Calculations on YRh2PtB [P4/mmm] with r2SCAN yield a number of 4d electrons per yttrium atom in filled states of 1.9, an Y 4d-band center vs. EF (occupied states) of -3.40 eV, a number of 4d electrons per rhodium atom in filled states of 8.4, a Rh 4d-band center vs. EF (occupied states) of -2.84 eV, a number of 5d electrons per platinum atom in filled states of 8.9 and a Pt 5d-band center vs. EF (occupied states) of -4.29 eV. Calculations on Rb2MnGeTe4 [I-42m] with r2SCAN+rVV10 yield a hole effective mass in the ab plane of 1.8 m₀ and a mh* (∥ c) of 1.4 m₀. With r2SCAN, we obtain for V4AlC3 MAX phase [P63/mmc] an rms displacement of V along c at 298 K of 0.051 angstrom, a u_rms,⊥c(V, 298 K) of 0.050 angstrom, an rms displacement of Al along c at 298 K of 0.060 angstrom, a u_rms,⊥c(Al, 298 K) of 0.077 angstrom, an rms displacement of C along c at 298 K of 0.058 angstrom and a u_rms,⊥c(C, 298 K) of 0.055 angstrom. Calculations on Pr2HfS5 [Pnma] with r2SCAN yield a modulus of rigidity of 42.9 GPa, a modulus of elasticity in tension of 110 GPa, a Poisson's coefficient ν of 0.28, a mass density of 5.93 g/cc, a bulk modulus (K) of 79.1 GPa and a universal anisotropy of 0.58.